Simulation summary

magnesium vanadium oxide Mg2VO3 (I4/mmm) by HSE06 → conventional cell volume (Z = 2) 114.5 Å³
barium titanium oxide Ba3Ti3O8 (P-1) by r2SCAN+U → cell volume V (Z = 1) 198.4 Å³
lithium hafnium nitride LiHf2N3 (Cmce) by HSE06 → volume of the unit cell 348.2 Å³, number of atoms in the cell 24
thallium mercury sulfide Tl2Hg3S4 (C2/c) by rev-vdW-DF2 → unit cell volume 945.7 Å³, number of atoms in the cell 36
Zn3Cd2S4Se (Cm) by PET-MAD-S 1.6 (machine-learned potential) → cell volume V 446.7 Å³, number of formula units Z 2, volume per atom 22.33 Å³
yttrium bismuth antimonide Y5Bi4Sb (Immm) by r2SCAN → conventional cell volume 624.8 Å³, number of formula units Z 2
CsCl-type SmCd (Pm-3m) by PBEsol → volume of the unit cell (2 atoms) 55.43 Å³, volume per atom 27.71 Å³
NbMnGe (I4/mmm) by r2SCAN → unit-cell volume 180.8 Å³, number of atoms in the cell 12
europium lead arsenide EuPb2As2 (P-3m1) by r2SCAN+rVV10 → unit cell volume 149.1 Å³, number of formula units Z 1
TlAlPAs (R3m) by PET-OMAD-S (machine-learned potential) → cell volume V (hexagonal axes) 298.3 Å³, number of formula units Z 3
mercuric fluoride (Cmce) by r2SCAN → unit-cell volume 550.4 Å³, number of atoms in the cell 36
zirconium oxide Zr3O (Cmc2_1) by PBEsol → volume of the unit cell 279.0 Å³, number of atoms in the cell 16